Simulation summary

Compound & Symmetry & Theory & Result \\
\hline
ZrMnRh$_4$Zn$_2$ & P4/mmm, tetragonal & r2SCAN & nearest neighbours (Mn–Rh) 2.62 Å; nearest neighbours (Rh–Zn) 2.62 Å; nearest neighbours (Zr–Rh) 2.69 Å \\
LaMnTeO6 & C2/c & r2SCAN+U & nearest neighbours (Te–O) 1.89 Å; nearest neighbours (Mn–O) 1.93 Å; nearest neighbours (La–O) 2.42 Å \\
Ca$_3$Sn$_2$ & P4/mbm, tetragonal & r2SCAN & nearest neighbours (Sn–Sn) 2.91 Å; nearest neighbours (Ca–Sn) 3.28 Å \\
Tl$_3$SbS$_3$ & R3m, rhombohedral & r2SCAN+rVV10 & nearest neighbours (Sb–S) 2.44 Å; nearest neighbours (Tl–S) 3.02 Å \\
C$_{12}$H$_{10}$CuIN$_4$ & P$\bar{1}$, triclinic & r2SCAN+rVV10 & nearest neighbours (C–H) 1.08 Å; nearest neighbours (C–N) 1.32 Å; nearest neighbours (C–C) 1.36 Å; nearest neighbours (Cu–N) 1.90 Å; nearest neighbours (Cu–I) 2.64 Å \\
AmTaN3 & Pnma & r2SCAN & nearest neighbours (Ta–N) 2.05 Å; nearest neighbours (Am–N) 2.34 Å \\
Fr$_2$Mg$_3$H$_8$ & C2/m, monoclinic & r2SCAN & nearest neighbours (Mg–H) 1.92 Å; nearest neighbours (Fr–H) 2.86 Å \\
Y$_6$As$_5$Te & C2/m, monoclinic & r2SCAN+rVV10 & nearest neighbours (Y–As) 2.81 Å; nearest neighbours (Y–Te) 3.05 Å \\
C$_2$H$_8$ONI & P$\bar{1}$, triclinic & r2SCAN+rVV10 & nearest neighbours (H–O) 0.98 Å; nearest neighbours (H–N) 1.03 Å; nearest neighbours (C–H) 1.09 Å; nearest neighbours (H–I) 2.55 Å \\
Pb1 Rh6 U1 & P4/mmm, no. 123 & r2SCAN & nearest neighbours (Rh–Rh) 2.76 Å; nearest neighbours (U–Rh) 2.76 Å; nearest neighbours (Rh–Pb) 2.83 Å \\
Tl$_3$NpF$_7$ & Cm, monoclinic & r2SCAN & nearest neighbours (Np–F) 2.18 Å; nearest neighbours (Tl–F) 2.50 Å \\
NbHTe2 & R3m & r2SCAN+rVV10 & nearest neighbours (Nb–H) 2.07 Å; nearest neighbours (H–Te) 2.83 Å; nearest neighbours (Nb–Te) 2.83 Å \\
C$_{14}$H$_{13}$N$_3$O$_6$ & P2$_1$, monoclinic & r2SCAN+rVV10 & nearest neighbours (H–N) 1.04 Å; nearest neighbours (C–H) 1.08 Å; nearest neighbours (O–N) 1.22 Å; nearest neighbours (C–O) 1.24 Å; nearest neighbours (C–C) 1.38 Å \\
Be2NpI8 & C2/m & r2SCAN+rVV10 & nearest neighbours (Be–I) 2.31 Å; nearest neighbours (Np–I) 2.99 Å \\
TiNi$_2$ZnAl$_4$ & I4/mmm, tetragonal & r2SCAN & nearest neighbours (Ni–Al) 2.40 Å; nearest neighbours (Ti–Zn) 2.77 Å \\
ScRhIn & P$\bar{6}$2m, hexagonal & r2SCAN & nearest neighbours (Rh–In) 2.70 Å; nearest neighbours (Sc–Rh) 2.88 Å \\
Cs2SbAs & Imm2 & r2SCAN+rVV10 & nearest neighbours (Sb–As) 2.69 Å; nearest neighbours (Cs–As) 3.64 Å \\
Co$_4$AlGe & Pmc2$_1$, orthorhombic & r2SCAN & nearest neighbours (Co–Ge) 2.31 Å; nearest neighbours (Co–Al) 2.38 Å; nearest neighbours (Co–Co) 2.45 Å \\
SrZrBi$_2$ & R$\bar{3}$m, rhombohedral & r2SCAN+rVV10 & nearest neighbours (Zr–Bi) 3.02 Å; nearest neighbours (Sr–Bi) 3.33 Å \\
Sr$_2$ZnPtO$_6$ & C2/m, monoclinic & r2SCAN & nearest neighbours (Pt–O) 1.95 Å; nearest neighbours (Zn–O) 2.04 Å; nearest neighbours (Sr–O) 2.50 Å \\
Y$_2$CoAl & P4/mmm, tetragonal & r2SCAN & nearest neighbours (Y–Co) 2.96 Å; nearest neighbours (Y–Al) 3.13 Å \\
Fr$_2$PuCl$_6$ & P$\bar{3}$m1, trigonal & r2SCAN+rVV10 & nearest neighbours (Pu–Cl) 2.60 Å; nearest neighbours (Fr–Cl) 3.69 Å \\
La(BF$_4$)$_3$ & P6$_3$/m, hexagonal & r2SCAN & nearest neighbours (B–F) 1.33 Å; nearest neighbours (La–F) 2.46 Å \\
TaFeRuGe & F-43m & r2SCAN & nearest neighbours (Fe–Ge) 2.63 Å; nearest neighbours (Ta–Fe) 2.63 Å; nearest neighbours (Ta–Ru) 2.63 Å \\
Cl12 Cu5 Ir1 & C2/m, no. 12 & r2SCAN+U+rVV10 & nearest neighbours (Cu–Cl) 2.30 Å; nearest neighbours (Ir–Cl) 2.34 Å \\
ThGe2 & Cmcm & r2SCAN & nearest neighbours (Ge–Ge) 2.55 Å; nearest neighbours (Th–Ge) 3.07 Å \\
Ac2O3 & P-3m1 & r2SCAN & nearest neighbours (Ac–O) 2.46 Å \\
Ba$_2$InO$_3$I & P4/nmm, tetragonal & r2SCAN+rVV10 & nearest neighbours (In–O) 2.08 Å; nearest neighbours (Ba–O) 2.53 Å; nearest neighbours (Ba–I) 3.46 Å \\
Zr$_2$Co$_3$Ni & R$\bar{3}$m, rhombohedral & r2SCAN & nearest neighbours (Co–Co) 2.41 Å; nearest neighbours (Co–Ni) 2.51 Å; nearest neighbours (Zr–Co) 2.84 Å \\
Tl$_3$MoBr$_7$ & Cm, monoclinic & r2SCAN+U+rVV10 & nearest neighbours (Mo–Br) 2.61 Å; nearest neighbours (Tl–Br) 2.89 Å \\
SiICl$_2$ & C2/m, monoclinic & r2SCAN+rVV10 & nearest neighbours (Si–Cl) 2.04 Å; nearest neighbours (Si–I) 2.42 Å \\
SrMnSbO$_6$ & P312, trigonal & r2SCAN+U & nearest neighbours (Mn–O) 1.89 Å; nearest neighbours (Sb–O) 1.98 Å; nearest neighbours (Sr–O) 2.53 Å \\